First-principles data

Q: What does derived from HSE06, and from the study of doping limits (r2SCAN, against HSE06's band edges) give for monoclinic CuCd$_{2}$InS$_{4}$ in Cm?
A: The width of the Fermi-level window between the doping limits is 0.78 eV.

Q: What does DFT-r2SCAN give for monoclinic CaCu$_{3}$Mn$_{2}$Ru$_{2}$O$_{12}$ in C2/m?
A: The avg. imaginary dielectric constant from band-to-band transitions (800–2500 nm) is 9.5, the average C$_{abs}$/V of a small sphere in water (λ = 700–1350 nm) is 7.2 μm² per μm³ and the average C$_{abs}$/V of a small sphere in water (λ = 400–700 nm) is 14.8 μm² per μm³.